DFT results

Within r2SCAN, PaRb2F6 (No. 136) is found to have an energy above the convex hull of 51 meV atom⁻¹, an atomisation energy per atom of 5.12 eV/atom, a calculated density of 3.98 g/cm3 and an energy of formation including the spin-orbit interaction of -3.654 eV/atom.
Within r2SCAN, lithium dysprosium double tungstate (No. 13) is found to have a mean atomic volume of 12.1 Å³ per atom.
Within r2SCAN+U, W2CoLi2O8 (No. 2) is found to have a W a-axis RMS displacement at 298 K of 0.061 Å, a r.m.s. amplitude of vibration of tungsten parallel to the b axis at 298 K of 0.061 Å, a r.m.s. amplitude of thermal vibration of W along the c-axis at T = 298 K of 0.063 Å, an O a-axis RMS displacement at 298 K of 0.080 Å, a r.m.s. amplitude of vibration of oxygen parallel to the b axis at 298 K of 0.081 Å and a r.m.s. amplitude of thermal vibration of O along the c-axis at T = 298 K of 0.083 Å.
CuPt4NiCo4 (No. 8) was studied in EAM (force field), where its mean atomic volume equals 12.4 Å³ per atom.
Within HSE06, GdRb3Br6 (No. 15) is found to have a calculated energy gap of 5.32 eV.
Au 4f core electrons in Ru2AuO3F6 (No. 8) (reference: gold, in space group 225) was studied in r2SCAN, where its initial-state contribution to the core-level shift equals -0.92 eV.
Within r2SCAN+rVV10, CdAg3K3Br8 (No. 166) is found to have a Br 4p orbital occupancy per atom of 5.7 and a band center ε_4p − E_VBM of occupied Br states of -2.13 eV.
NiFe2Ti (No. 123) was studied in r2SCAN, where its ratio of absorption cross-section to particle volume for a small sphere suspended in water at wavelengths of 400 to 700 nm equals 10 μm²/μm³ and its ratio of absorption cross-section to particle volume for a small sphere suspended in water at wavelengths of 700 to 1350 nm equals 3.5 μm²/μm³.
Fe2Nb4Ge (No. 65) was studied in PBEsol (remark: the magnetic order is undecided), where its highest magnetic moment on any atom equals 1.35 μ_B, its magnetisation μ0M equals 0.26 T, its abs((N_↑ − N_↓)/(N_↑ + N_↓)) at EF equals 7 % and its energy gain of the FM state over the most stable alternative spin configuration equals 1 meV per magnetic atom.
TlPuTiCl6 (C2/c) was studied in r2SCAN+U+rVV10, where its closest Ti–Cl contact distance equals 2.54 Å, its closest Pu–Cl contact distance equals 2.72 Å and its closest Tl–Cl contact distance equals 3.14 Å.
Sr3CaPd (C2/m) was studied in r2SCAN, where its ħω_p (intraband, unscreened) equals 2.24 eV, its minimum Drude plasma frequency over polarization directions equals 1.91 eV, its energy of the lowest-lying plasmon equals 4.92 eV, its extent of the optically clear region above the plasmon energy equals 0.00 eV, its −ε1/ε2 at 633 nm equals 1.4 and its percentage of solar radiation absorbed by an opaque slab equals 34 %.
Heusler Zn2AuAg was studied in PBEsol + spin-orbit coupling, where its median phonon energy weighted by contribution to the resistivity at 77 K equals 6.2 meV.